DFT results

r²SCAN predicts that orthorhombic MgAgAl in Pnma, No. 62 has a silver 4d density of states at the Fermi energy per eV per silver atom of 0.050 and an aluminum 3p density of states at the Fermi energy per eV per aluminum atom of 0.47.
r²SCAN predicts that orthorhombic LaPtAgAl5 in Imm2, No. 44 has a lanthanum 5d density of states at the Fermi energy per eV per lanthanum atom of 0.49, a lanthanum 4f density of states at the Fermi energy per eV per lanthanum atom of 0.11, a platinum 5d density of states at the Fermi energy per eV per platinum atom of 0.14, a silver 4d density of states at the Fermi energy per eV per silver atom of 0.059 and an aluminum 3p density of states at the Fermi energy per eV per aluminum atom of 0.23.